rhombohedral BaCoV$_3$O$_8$ (#166) | r2SCAN meta-GGA (remark: another spin order may be lower) | total spin moment per formula unit 5.99 μB
monoclinic LaLuO$_3$ (#12) | HSE06 hybrid DFT | total spin moment per formula unit 0.00 μB
Pd5Te3 (Pmmn) | r2SCAN+rVV10 | total spin moment per formula unit 0.00 μB
NaBF4 (F-43m) | r2SCAN meta-GGA | total spin moment per formula unit 0.00 μB
tetragonal CdIn$_2$Se$_4$ (#121) | r2SCAN meta-GGA | total spin moment per formula unit 0.00 μB
orthorhombic TaNbSn (#62) | r2SCAN meta-GGA | total spin moment per formula unit 0.00 μB
tetragonal HfSiO$_4$ (#141) | r2SCAN0 | total spin moment per formula unit 0.00 μB
orthorhombic CsTmMo$_2$O$_8$ (#49) | r2SCAN meta-GGA (remark: 4f moments left out) | total spin moment per formula unit 0.00 μB
hexagonal LaRh$_3$Ga$_2$ (#191) | r2SCAN meta-GGA | total spin moment per formula unit 0.00 μB
VWS2Te2 (P-6m2) | rVV10 (remark: another spin order may be lower) | total spin moment per formula unit 0.72 μB
hexagonal ZrO | r2SCAN meta-GGA | total spin moment per formula unit 0.00 μB
cubic Mg$_8$TeS$_7$ (#216) | r2SCAN meta-GGA | total spin moment per formula unit 0.00 μB
R-Nb$_2$O$_5$ (#12) | HSE06 hybrid DFT | total spin moment per formula unit 0.00 μB
Ba3SeO6 (R-3) | r2SCAN meta-GGA | total spin moment per formula unit 0.00 μB
orthorhombic C$_4$H$_4$Mo$_2$N$_2$O$_6$ (#61) | r2SCAN+rVV10 | total spin moment per formula unit 0.00 μB
MoSe (P63/m) | r2SCAN+rVV10 | total spin moment per formula unit 0.00 μB
tetragonal Be$_4$SiC$_3$ (#119) | r2SCAN meta-GGA | total spin moment per formula unit 0.00 μB
Cs3SbO3 (P63) | r2SCAN+rVV10 | total spin moment per formula unit 0.00 μB
orthorhombic CrCl (#63) | r2SCAN+U+rVV10 | total spin moment per formula unit 0.00 μB
KCd2GaTe4 (I-42m) | HSE06+D3 | total spin moment per formula unit 0.00 μB
tetragonal CsTlMnCl$_4$Br$_2$ (#119) | DD-r2SCANH (remark: another spin order may be lower) | total spin moment per formula unit 3.00 μB
orthorhombic VPt$_5$ (#65) | rev-vdW-DF2 (remark: other calculations of this phase find no net moment) | total spin moment per formula unit 0.66 μB
monoclinic Nd$_2$O$_2$(O$_2$) (#12) | r2SCAN meta-GGA (remark: 4f moments left out) | total spin moment per formula unit 0.00 μB
tetragonal LiCu$_2$AsO$_4$ (#121) | r2SCAN+U+rVV10 | total spin moment per formula unit 0.00 μB